Computed values

monoclinic ordered ScHf₂.₅Zr₂.₅ (space group C2/m) by DFT-r2SCAN → formation energy 0.08 eV/atom
orthorhombic N8 Si5 Sr2 (space group Pmn2₁) by BLYP → formation energy -1.10 eV/atom
tetragonal Bi1 Ge2 La5 (space group I4/mcm) by DFT-r2SCAN → formation energy -0.91 eV/atom
orthorhombic Ge1 Mg1 O3 S1 Zn2 (space group Pmm2) by DFT (LDA) → formation energy -1.53 eV/atom